Task: estimate the r2SCAN meta-GGA result for HfLi2K2S4 (C2/m) (+1.12% [010]/[001] shear strain).
Answer: energy relative to the unstrained cell 0.134 meV/atom and shear stress 0.179 GPa

Task: estimate the HSE06 hybrid DFT result for a neutral Rh-on-Sn antisite (Rh_Sn) in Sn4Rh (C2/m) (30-atom simulation cell, Rh-rich chemical potentials) (remark: doubtful: it includes the strain energy of another functional's geometry).
Answer: defect formation energy -0.45 eV

Task: estimate the r2SCAN meta-GGA result for IrCo (P4/mmm).
Answer: field gradient's asymmetry (Co) 0.00

Q: What does r2SCAN shifted to the HSE06 gap give for Ag2PdCr2S6 (C2/m)?
A: The refractive index at long wavelengths is 3.08, the electronic permittivity is 9.46, the refractive index at 589 nm is 3.71, the birefringence at long wavelengths is 0.265, the birefringence at 589 nm is 0.542 and the onset of direct absorption at 1 per μm is 1.73 eV.

Q: What does r2SCAN meta-GGA give for Pt8Co (I4/mmm)?
A: The spin polarisation near the Fermi level is -15.34 %.

Task: estimate the r2SCAN meta-GGA result for SrAgC2O6 (C2/c).
Answer: field gradient Vzz (Ag) 3.82 ×10²¹ V/m², field gradient's asymmetry (Ag) 0.72, field gradient Vzz (Sr) -6.47 ×10²¹ V/m², field gradient's asymmetry (Sr) 0.63, quadrupole coupling size (Sr) 47.8 MHz and highest NQR line (Sr) 7.70 MHz

Task: estimate the HSE06 hybrid DFT result for Np2CrTl3Te6 (C2/m).
Answer: calculated band gap 0.00 eV

Q: What does r2SCAN+D3 give for glassy Se83Si17 (remark: a learned potential made the glass)?
A: The formation energy is -0.166 eV/atom.

Q: What does r2SCAN with HSE06 band edges give for a Mg-on-Pt antisite (Mg_Pt) in double perovskite PtMgLa2O6 (remark: further charges may be stable)?
A: The emission width at 300 K (electron capture at charge -1) is 0.52 eV.

Task: estimate the r2SCAN meta-GGA result for Na8Rb3Cs (P3m1).
Answer: volume 54.7 Å³/atom

Q: What does r2SCAN+rVV10 give for PbSbSe2F (P4/nmm)?
A: The calculated layer band gap is 0.30 eV and the calculated layer band gap with spin-orbit coupling is 0.12 eV.

Task: estimate the r2SCAN with HSE06 band edges result for V on Mg's site in MgSO4 (Cmcm).
Answer: unpaired electrons (charge +2) 1, unpaired electrons (charge +1) 2 and unpaired electrons (charge 0) 3

Q: What does r2SCAN+U give for MnLi2Cl4 (Imma)?
A: The largest spin moment within a sphere is 4.49 μB and the best other order less best altermagnet is -1.4 meV per magnetic atom.

Task: estimate the r2SCAN+rVV10 result for OsP2(010)/SrO2(001).
Answer: work of separation 1.03 J/m², shortest distance across 1.51 Å and interface dipole 0.06 eV

Task: estimate the r2SCAN meta-GGA result for Mg2Pd6B (Fm-3m).
Answer: electrons per atom (filled shells, Pd 4d) 9.4, band centre from the Fermi level (filled shells, Pd 4d) -2.76 eV, electrons per atom (filled shells, B 2p) 2.3 and band centre from the Fermi level (filled shells, B 2p) -4.89 eV

Q: What does r2SCAN meta-GGA give for FeNb4Ta5 (P4/mmm)?
A: The volume is 17.3 Å³/atom.

Q: What does r2SCAN meta-GGA give for GaFe (R-3m)?
A: The mean phonon frequency (Fe) is 198 cm-1 and the mean phonon frequency (Ga) is 153 cm-1.

Q: What does HSE06 hybrid DFT give for Br on O's site in amorphous TiO2 (mean over sites) (remark: this method missed its lab check; a learned potential made the glass)?
A: The vertical level above valence band (charge 0 to +1) is 2.54 eV and the vertical level below conduction band (charge 0 to +1) is 1.70 eV.

Task: estimate the r2SCAN with HSE06 band edges result for a film of Cr3Ge on 4H-SiC(0001) (remark: this method failed its lab check).
Answer: electron barrier 1.05 eV and hole barrier 2.08 eV

Q: What does r2SCAN+rVV10 give for TiAl(101) on top of rutile-structured ZnF2(110)?
A: The spacing is 1.36 Å.

Task: estimate the GGA-PBEsol result for In2Ag2MgSr (P-3m1).
Answer: lowest optical phonon at the zone centre (negative if imaginary) 51.83 cm⁻¹

Task: estimate the r2SCAN+rVV10 result for cubic ZrO2(110)/SrV2O6(001), coincidence cell 2.
Answer: work of separation 1.34 J/m², shortest distance across 1.96 Å and interface dipole -1.32 eV

Task: estimate the r2SCAN+rVV10 result for ZrSi2(001)/Pr(0001).
Answer: work of separation 2.53 J/m², shortest distance across 2.87 Å and contact potential 1.09 eV

Q: What does GGA-PBEsol give for Au5Ni (P4/mmm) (on the lattice of Pt5Ni)?
A: The lowest optical phonon at the zone centre (negative if imaginary) is 58.17 cm⁻¹.